First-principles data

Task: estimate the HSE06 result for the neutral point defect Li_i in beta-CaB2H8 in P42/m (supercell size: 44 atoms, reference: pure elements) (remark: doubtful: it includes the strain energy of another functional's geometry).
Answer: defect formation enthalpy ΔH_f 1.50 eV

Task: estimate the r2SCAN+SOC result for a neutral Cd vacancy (site 2 of 4) in Cd4SnS3Te2 in Cm (30-atom cell, from the pure elements) (remark: doubtful: it includes the strain energy of another functional's geometry).
Answer: defect formation enthalpy ΔH_f 0.97 eV

Q: What does r2SCAN give for the neutral point defect V_Co in eta-W6Co6C (Wyckoff 32e, x = 0.21, y = 0.21, z = 0.21, cobalt-rich growth conditions)?
A: The defect formation enthalpy ΔH_f is 1.65 eV.

Task: estimate the PBEsol result for the neutral point defect V_Se (next to 3 Ca, 1 Ge and 2 Sn) in Ca2SnGeSe4 in P2/m (supercell size: 32 atoms, reference: pure elements).
Answer: defect formation enthalpy ΔH_f 2.88 eV

Q: What does PBEsol give for a neutral Sn vacancy (4-fold site) in Sr2Rh4AgSn3 in P-4m2 (30-atom cell, from the pure elements)?
A: The defect formation enthalpy ΔH_f is 3.11 eV.

Task: estimate the PBEsol result for the neutral point defect V_Sr in SrAuBi in P63/mmc (supercell size: 24 atoms, reference: pure elements).
Answer: defect formation enthalpy ΔH_f 3.27 eV

Q: What does r2SCAN+D3(BJ) give for the neutral point defect Li_i in Cu4TiTe4 in I-42m (supercell size: 36 atoms, reference: pure elements)?
A: The defect formation enthalpy ΔH_f is -0.45 eV.

Task: estimate the r2SCAN result for the neutral point defect V_Sc in Sc5Rh2In4 in Pbam (2a site (0, 0, 0), Sc-rich conditions).
Answer: defect formation enthalpy ΔH_f 1.72 eV

Task: estimate the HSE06 result for a neutral Br-on-Mn antisite in RbMnCl2Br in I4/mcm (40-atom cell, from the pure elements) (remark: doubtful: it includes the strain energy of another functional's geometry).
Answer: defect formation enthalpy ΔH_f 6.70 eV

Task: estimate the r2SCAN+rVV10+SOC result for the neutral point defect V_Pb (site 2 of 3) in Pb3SnSe3Te in P4mm (supercell size: 32 atoms, reference: pure elements) (remark: doubtful: it includes the strain energy of another functional's geometry).
Answer: defect formation enthalpy ΔH_f 1.41 eV

Q: What does r2SCAN give for the neutral point defect V_Nb in Nb4InTe4Se4 in F-43m (supercell size: 52 atoms, reference: pure elements) (remark: doubtful: the cells may differ in a second way, such as a distortion that only some of them made, so their differences needn't come from the stated change)?
A: The defect formation enthalpy ΔH_f is 2.54 eV.

Q: What does r2SCAN give for the neutral point defect V_Ni in HfNiSi in Pnma (Ni-rich)?
A: The defect formation enthalpy ΔH_f is 2.37 eV.